[r2SCAN+rVV10] Ba4AuS3 [Pmmm]: mean Bader charge (Ba) = 1.40 e, mean Bader charge (Au) = -1.19 e, mean Bader charge (S) = -1.47 e
[r2SCAN meta-GGA] Y6PtSn2 [P-62m]: mean Bader basin volume (Y) = 20.0 Å³, mean Bader basin volume (Pt) = 42.4 Å³, mean Bader basin volume (Sn) = 44.5 Å³